When hexagonal BaCaN$_3$Re in P6$_3$/mmc, #194 is calculated with r2SCAN, the nitrogen electric field gradient (V$_{zz}$) is 6.89 ×10²¹ V/m², the asymmetry parameter of the electric field gradient at N is 0.42, the magnitude of e²qQ/h at the N site is 3.40 MHz and the max. NQR freq. (N) is 2.91 MHz.
When tetragonal Ir$_2$PdSc$_3$ in P4/mmm, #123 is calculated with r2SCAN, the CIELAB lightness L* is 76, the CIE 1976 a* coordinate is 4, the yellowness (b*) is 17 and the chroma C* is 17.
We ran r2SCAN on tetragonal CuLa$_2$P$_3$Pt$_4$ in P-4m2, #115 and found that its magnitude of e²qQ/h at the Cu site is 13.9 MHz and its max. NQR freq. (Cu) is 6.96 MHz.
We ran r2SCAN+U on BiCrF5 in C2/c and found that its effective mass of electrons is 2.00 mₑ.
When hexagonal BaNi$_4$Sn$_2$Sr in P-6m2, #187 is calculated with r2SCAN, the ⟨ε$_2$^inter⟩ (800–2500 nm) is 11.
When orthorhombic Ni$_5$SiY$_3$ in Imma, #74 is calculated with r2SCAN, the silicon electric field gradient (V$_{zz}$) is -0.77 ×10²¹ V/m² and the asymmetry parameter of the electric field gradient at Si is 0.70.
We ran r2SCAN+rVV10 on monoclinic C$_6$H$_6$CuN$_8$O$_4$ in P2$_1$/c, #14 and found that its bulk elastic modulus is 21 GPa.
We ran r2SCAN+rVV10 on calcite-type iron borate (-1% [0001] uniaxial strain) and found that its calculated VBM–CBM gap is 1.69 eV.
We ran r2SCAN+U on monoclinic Fe$_2$O$_7$Rb$_8$ in P2$_1$/c, #14 (remark: without LO-TO splitting) and found that its maximum zone-center phonon frequency (no LO-TO splitting) is 641 1/cm.
Experiment gives MnB2 (P6/mmm) an ordered moment of 2.6 μB (for Mn, 77 K). When AlB2-type manganese diboride in P6/mmm, #191 is calculated with RPBE, the spin contribution to the Mn magnetic moment is 2.37 μB.
We ran r2SCAN on monoclinic Al$_5$NbZr$_6$ in P2/m, #10 and found that its (ρλ)_max (worst transport axis) is 27.0 ×10⁻¹⁶ Ω m².
We ran HSE06 on monoclinic Ba$_2$Cs$_2$STe$_2$ in C2/m, #12 and found that its heat of formation is -1.57 eV per atom.
When a neutral O vacancy in Ag2PdO2 in C2/m (35-atom cell, from the pure elements) is calculated with LDA (remark: doubtful: it includes the strain energy of another functional's geometry), the E$_f$ is 2.29 eV.
We ran r2SCAN on Sc3TaO7 in Cmcm and found that its minimum Ta–O interatomic distance is 1.95 angstrom and its minimum Sc–O interatomic distance is 2.04 angstrom.
We ran r2SCAN with HSE06 band edges on a native vanadium interstitial in sulvanite-type copper vanadium selenide (at the chemical potential limit most favorable to the defect) (remark: further charges may be stable) and found that its formation energy at the VBM for charge state +2 is 0.86 eV, its formation energy at the VBM for charge state +1 is 1.38 eV, its formation energy at the VBM for charge state 0 is 2.38 eV and its formation energy at the VBM for charge state -1 is 3.69 eV.
When AgHg7In32Se24 in P1 is calculated with r2SCAN+rVV10, the total magnetic moment per atom is 0.00 Bohr magnetons per atom.
When the (10-10) surface plane of hexagonal B$_4$Rh$_6$Sr in P6/mmm, #191 is calculated with RPBE, the energy of carbon adsorption with the revised Perdew–Burke–Ernzerhof (RPBE) functional is 1.92 eV.
When triclinic C$_{16}$H$_{10}$HgN$_4$O$_2$ in P-1, #2 (1 GPa) is calculated with HSE06+D3(BJ), the calculated E$_g$^dir is 2.554 eV and the hole effective mass (harmonic mean over directions) is 1.520 mₑ.
We ran r2SCAN+rVV10 on trigonal AsHgO$_3$ in P-31m, #162 and found that its atomic volume is 15.6 A^3/atom.
When orthorhombic Al$_2$AmLaO$_6$ in Imm2, #44 is calculated with HSE06, the calculated direct band gap is 3.11 eV.
We ran HSE06 on orthorhombic InY$_2$Zn in Amm2, #38 and found that its density of states within about 0.2 eV of the Fermi energy is 0.620 states/eV per atom and its mean Fermi speed is 3.847 10⁵ m/s.
When tetragonal Ag$_2$HfMgSe$_4$ in I-4, #82 is calculated with r2SCAN, the atomic volume is 27.3 A^3/atom.
We ran r2SCAN on orthorhombic HfSc$_3$Y in Pmma, #51 and found that its atomic volume is 25.2 A^3/atom.
When Cd2STe in R3m (R3m order with 12% unlike pairs) is calculated with HSE06, the heat of formation is -0.62 eV per atom.